Calculated properties

Compound	Symmetry	Method	Remark	Result
SrCr2NiF8	Cmmm, No. 65	MACE-MPA-0 (machine-learned potential)	-	conventional cell volume (Z = 2) 344.0 Å³
MgBe3Si4N8	P2_1, No. 4	DFT-PBEsol	-	conventional cell volume 284.2 Å³; number of atoms in the cell 32; volume per atom 8.880 Å³
lonsdaleite (C)	P63/mmc	LCBOP (force field)	-	conventional cell volume 22.69 Å³; number of atoms in the cell 4
Ta2NbSi2	P4/mbm, No. 127	DFT-PBEsol	-	conventional cell volume 155.3 Å³; number of atoms in the cell 10
Cu2WTe4	I-42m, No. 121	r²SCAN+rVV10	-	conventional cell volume (14 atoms) 389.3 Å³
body-centered cubic silver	-	DFT-PBE	-	conventional cell volume 35.86 Å³; number of atoms in the cell 2
RhPt2Al3	P4/mmm, No. 123	DFT (LDA)	-	conventional cell volume 82.29 Å³; number of formula units Z 1
ZrNbFe3Rh	R3m	DFT-r2SCAN	-	conventional cell volume (hexagonal axes) 265.5 Å³; number of formula units Z 3
V2Mn3CoGa2	R3m, No. 160	DFT-PBEsol	-	conventional cell volume (hexagonal axes, Z = 3) 277.8 Å³
Cs2YbBr4	I4/mmm, No. 139	LAK	-	conventional cell volume 571.0 Å³; number of formula units Z 2; volume per atom 40.78 Å³
Cd2GeSiAs4	I-4, No. 82	SOGGA	-	conventional cell volume 386.0 Å³; number of formula units Z 2; volume per atom 24.12 Å³
HfZrCN	P4/mmm	PET-OMAD-S (machine-learned potential)	-	conventional cell volume (Z = 1) 48.02 Å³
CoPt2Rh12	I4/m, No. 87	DFT-HSE06	-	conventional cell volume 410.8 Å³; number of formula units Z 2; volume per atom 13.69 Å³
CaMg2Al2	Cm	DFT-PBE	-	conventional cell volume 489.7 Å³; number of formula units Z 4; volume per atom 24.48 Å³
Si5C4Ge	R3m, No. 160	rVV10	doubtful: the cells may differ in a second way, such as a distortion that only some of them made, so their differences needn't come from the stated change	conventional cell volume (hexagonal axes) 397.3 Å³; number of formula units Z 3
PbTe2	I4/mcm, No. 140	DFT-PBEsol	-	conventional cell volume (12 atoms) 385.3 Å³
antifluorite potassium sulfide	-	B3LYP	-	conventional cell volume 421.3 Å³; number of atoms in the cell 12; volume per atom 35.11 Å³
Co4CuSi7	P-43m, No. 215	MACE-MPA-0 (machine-learned potential)	-	conventional cell volume (12 atoms) 155.8 Å³
Si2N2O	Imm2	MACE-MPA-0+D3(BJ) (machine-learned potential)	-	conventional cell volume 122.8 Å³; number of formula units Z 2
Zr2N	P-3m1, No. 164	DFT-r2SCAN	-	conventional cell volume 49.25 Å³; number of formula units Z 1
LaCo12B6	R-3m	DFT-HSE06	doubtful	conventional cell volume (hexagonal axes) 605.0 Å³; number of formula units Z 3
B2 iron monosilicide	-	DFT (LDA)	-	conventional cell volume 20.07 Å³; number of atoms in the cell 2; volume per atom 10.04 Å³
NaLiTa2O6	R3, No. 146	MACE-MPA-0 (machine-learned potential)	-	conventional cell volume (hexagonal axes) 351.5 Å³; number of formula units Z 3
Ni2RhS4	Imma, No. 74	DFT-r2SCAN	-	conventional cell volume 434.8 Å³; number of formula units Z 4; volume per atom 15.53 Å³
CaMnTeO6	P312, No. 149	r²SCAN+U	-	conventional cell volume 111.7 Å³; number of atoms in the cell 9; volume per atom 12.41 Å³
Ni3Sn2Bi2	Cm, No. 8	MACE-MPA-0 (machine-learned potential)	-	conventional cell volume 278.6 Å³; number of formula units Z 2
lanthanum tantalate (LaTaO4)	I4_1/a, No. 88	DFT (LDA)	-	conventional cell volume 321.3 Å³; number of formula units Z 4
Au5Zn4Ge	P4/mmm, No. 123	DFT-r2SCAN	-	conventional cell volume 161.6 Å³; number of formula units Z 1; volume per atom 16.16 Å³
MgFeIrSn	F-43m	DFT-PBEsol	-	conventional cell volume 236.7 Å³; number of formula units Z 4
SrCu2O2	I4_1/amd, No. 141	PBEsol+D3	-	conventional cell volume 277.1 Å³; number of formula units Z 4
CaLa2Sn5	Cmcm, No. 63	DFT-r2SCAN	-	conventional cell volume 919.4 Å³; number of formula units Z 4
Cu4In3Sn3Sb2	R3m, No. 160	MACE-MPA-0 (machine-learned potential)	-	conventional cell volume (hexagonal axes) 833.3 Å³; number of formula units Z 3